Calculated properties

amorphous In-Zn-Sn-O (cation ratio In:Zn:Sn = 46:35:19) by r2SCAN+rVV10 (remark: a learned potential made the glass) => Cahill-Pohl minimum thermal conductivity at 300 K 0.91 W/(m K), Cahill-Pohl minimum thermal conductivity at high temperature 1.0 W/(m K), longitudinal speed of sound 4.96 km/s, transverse speed of sound 2.49 km/s